Computed values

compound, space group, functional, result
Fe6Ga, C2/m, PET-OMat-S (machine-learned potential), unit cell volume 164.1 Å³; number of formula units Z 2
TiRhCuAl, F-43m, MS-B86bl, unit cell volume 222.7 Å³; number of atoms in the cell 16
Ag4Ge2TeS5, Cm, MACE-MPA-0 (machine-learned potential), unit cell volume 590.6 Å³; number of formula units Z 2
Au2ZrAl, Fm-3m, DFT-r2SCAN, unit cell volume (16 atoms) 288.8 Å³; volume per atom 18.05 Å³